Computed values

Ba4Ta2O9 (space group P63/m) / DFT (r2SCAN) / unit cell volume (Z = 2) 531.6 Å³ / volume per atom 17.72 Å³
Ta8BP3 (space group P422) / GAM / unit-cell volume (12 atoms) 171.3 Å³
AgZn7Al12 (space group R-3) / DFT (r2SCAN) / conventional cell volume (hexagonal axes) 970.2 Å³ / number of formula units Z 3 / volume per atom 16.17 Å³
HfRhIrSn (space group F-43m) / hybrid DFT (HSE06) / unit-cell volume 270.4 Å³ / number of formula units Z 4
KTlNiF6 (space group P-31c) / r2SCAN+U / conventional cell volume (18 atoms) 302.4 Å³ / volume per atom 16.80 Å³
InBP2 (space group P-4m2) / DFT-PBEsol / volume of the unit cell 140.3 Å³ / number of formula units Z 2
thortveitite-type indium disilicate / PBE+D3 / cell volume V (22 atoms) 271.2 Å³
Tb2Fe17C3 (space group R-3m) / DFT (r2SCAN) / unit cell volume (hexagonal axes) 824.3 Å³ / number of atoms in the cell 66 / volume per atom 12.49 Å³
Cs2TeI6 (space group Fm-3m) / DFT-PBE / conventional cell volume (36 atoms) 1764 Å³
CdAlPS (space group R3m) / MS-PBEl / volume of the conventional unit cell (hexagonal axes) 274.6 Å³ / number of atoms in the cell 12
Ti3Re8Al (space group P3m1) / MACE-MPA-0 (machine-learned potential) / unit cell volume (Z = 1) 195.8 Å³
Hg5S4Se (space group Cm) / DFT (r2SCAN) / unit cell volume 536.7 Å³ / number of formula units Z 2 / volume per atom 26.83 Å³
titanium digermanide (space group I4/mmm) / hybrid DFT (HSE06) / volume of the unit cell (Z = 2) 95.20 Å³
Sc12Ni6In (space group Im-3) / DFT (r2SCAN) / volume of the conventional unit cell 733.8 Å³ / number of formula units Z 2
Ba2Cu2ThTe5 (space group C2/m) / r2SCAN+rVV10 / volume of the conventional unit cell 634.2 Å³ / number of atoms in the cell 20
Sn2Te (space group P63/mmc) / r2SCAN+SOC / volume of the unit cell 183.3 Å³ / number of formula units Z 2
CaAg2SiS4 (space group I222) / DFT (r2SCAN) / unit cell volume 339.8 Å³ / number of formula units Z 2
Na4Cu5O10 (space group C2/m) / DFT (r2SCAN) / unit-cell volume 454.9 Å³ / number of formula units Z 2
chromium phosphide (space group P-6m2) / DFT-PBE / cell volume V 24.53 Å³ / number of formula units Z 1
Sr3As8P6 (space group P21/c) / r2SCAN+rVV10 / cell volume V 850.0 Å³ / number of atoms in the cell 34
CaCuP (space group P63/mmc) / DFT (r2SCAN) / unit cell volume (6 atoms) 110.3 Å³
In3AlGa2N6 (space group Cm) / DFT-PBEsol / unit cell volume 315.9 Å³ / number of formula units Z 2
Lu (space group P63/mmc) / PET-OMat-S (machine-learned potential) / unit cell volume 59.02 Å³ / number of atoms in the cell 2
Pb3Nb2ZrO9 (space group P-3m1) / MACE-MPA-0 (machine-learned potential) / unit cell volume (15 atoms) 213.5 Å³ / volume per atom 14.23 Å³